{"formula": "trigonal Tl₂O", "sg": "P-3m1", "xc": "HSE", "density-of-states mass of the holes in HSE06 [mₑ]": 1.81, "density-of-states mass of the electrons in HSE06 [mₑ]": 0.85, "complexity factor of the holes in HSE06": 19.9, "hole mass in HSE06, in the lightest direction [mₑ]": 0.23, "hole mass in HSE06, in the heaviest direction [mₑ]": 0.28, "least vertical distance from the holes' band to the next, near its edge, in HSE06 [eV]": 2.16}